First-principles data

Na3Ca3GaP4 [P63mc] by DFT-r2SCAN -> Raman shift of the strongest line 157 cm⁻¹, area fraction of the most intense Raman line in per cent 48, Raman efficiency (strongest line) 1300 ×10⁻⁹ per cm per sr, total Raman scattering efficiency 2800 ×10⁻⁹ per cm per sr, average ion-clamped dielectric constant 6.70